Al2SiSe in I-42d, no. 122 was studied in r2SCAN + SOC, where its intrinsic a-axis conductivity normalised by the relaxation time τ at 900 K equals 0.0019 ×10¹⁸ per Ω m s and its intrinsic σ/τ along c at 900 K equals 0.0017 ×10¹⁸ per Ω m s.
Within r²SCAN, Sc3GaO in Cmcm, no. 63 (remark: without LO-TO splitting) is found to have a highest phonon wavenumber at q = 0 (without LO–TO splitting) of 399 cm^-1.